Crystal	Symmetry	Theory	Remark	Ratio of bulk to shear moduli (K/G)	Longitudinal acoustic velocity [km s⁻¹]	Transverse speed of sound [km s⁻¹]	Average sound velocity [km s⁻¹]	Debye temperature TD [K]	Minimum lattice thermal conductivity κ_min [W/m·K]
TbO2H2Cl	P2_1/m	r²SCAN	-	1.93	4.03	2.23	2.48	324	0.90
Ti-Cu-Al compound TiCuAl	Cmcm	r²SCAN	metallic, and in good metals electrons carry most of the heat	1.99	6.50	3.56	3.97	487	1.3